Simulation summary

CaAsOF₅ (P1)
functional: DFT (r2SCAN)
magnetic moment: 0.00 μB per formula unit

UIrSi (Pnma)
functional: DFT (r2SCAN)
remark: other calculations of this phase find no net moment
magnetic moment: 1.77 μB/formula unit

SeI₂ (P4₂/mnm)
functional: optB86b-vdW
total magnetic moment: 0.00 μB per formula unit

LaCo4Tl4 (I4/m)
functional: DFT (PBEsol)
remark: the magnetic order is undecided
total magnetic moment per formula unit: 0.00 μB

V12RhAl3 (Pmmm)
functional: DFT (r2SCAN)
magnetic moment: 0.00 μB/formula unit

Sr₁₆Y₈Ta₇SbO₄₈ (I4/m)
functional: DFT (r2SCAN)
M_tot per f.u.: 0.00 μ_B

Ni3S4 (Fd-3m)
functional: LAK
magnetic moment: 0.00 μB/formula unit

Zr₂CoSi₂ (C2/m)
functional: r2SCAN+rVV10
net magnetic moment: 0.00 μB per formula unit

CaIrO3 (Cmcm)
functional: r2SCAN+SOC
remark: other calculations of this phase find no net moment
total magnetic moment: 0.82 μB/formula unit

Li2NpCl6 (P42/mnm)
functional: r2SCAN+U
total magnetic moment: 0.00 μB/formula unit

DyFeB₄ (Pbam)
functional: DFT (r2SCAN)
remark: 4f moments left out; the magnetic order is undecided
magnetic moment: 0.00 μB/formula unit

L10 FePd
functional: DFT (r2SCAN)
total spin moment: 3.49 μB/formula unit

Hf₆Pd₄Pt₃Ge₄As₃ (R3)
functional: DFT (r2SCAN)
net moment per formula unit: 0.00 μB

Mn₆AlSi (P4/mmm)
functional: DFT (r2SCAN)
net moment: 0.18 μB/formula unit

PoOCl₂ (P2₁/m)
functional: r2SCAN+rVV10
total spin moment: 0.00 μB/formula unit

CsTh2I5 (P-1)
functional: r2SCANh
net moment: 0.00 μB/formula unit

InSn₃ (Pm-3m)
functional: r2SCAN+rVV10
magnetic moment: 0.00 μB/formula unit

CuGaSi₂N₄ (Pc)
functional: r2SCAN+rVV10
net magnetic moment: 0.00 μB per formula unit

CsLiY₂O₄ (R-3m)
functional: DFT (r2SCAN)
total spin moment: 0.00 μB per formula unit

MnCoNi₂ (P4/mmm)
functional: rSCAN
total spin moment per formula unit: 6.49 μB

Cs₆Ni₅F₁₆ (Cmce)
functional: r2SCAN+U
total magnetic moment per formula unit: 0.00 μB

Sb₂Se₂S (R-3m)
functional: DFT (r2SCAN)
total spin moment: 0.00 μB per formula unit

Ba₃Y₄O₉ (R32)
functional: DFT (r2SCAN)
total spin moment: 0.00 μB/formula unit

UGeMoO₆ (P4₂nm)
functional: r2SCAN+U
net moment: 4.00 μB/formula unit

Ba₅La₃As₆ (R3)
functional: DFT (r2SCAN)
total magnetic moment per formula unit: 0.44 μB

Mg4AgAu2Bi (P4/mmm)
functional: DFT (r2SCAN)
magnetic moment: 0.00 μB per formula unit

ZnSi₅P (P-3m1)
functional: r2SCAN+rVV10
total magnetic moment per formula unit: 0.00 μB

SnReCl₆ (R3)
functional: DFT (r2SCAN)
total spin moment: 0.00 μB/formula unit

VHPO4 (Cmc21)
functional: r2SCAN+U
total spin moment: 0.00 μB per formula unit

NiCuC4N4 (Cmcm)
functional: BEEF-vdW
remark: doubtful: it relaxed to a cell whose proportions differ from the given one's by over 8%; other calculations of this phase find no net moment
total spin moment: 1.0 μB per formula unit

Nb6PtGe (Pm-3)
functional: DFT (r2SCAN)
remark: the magnetic order is undecided
total magnetic moment per formula unit: 1.42 μB

CuIn2PS2 (I-4m2)
functional: hybrid DFT (HSE06)
magnetic moment per formula unit: 0.00 μB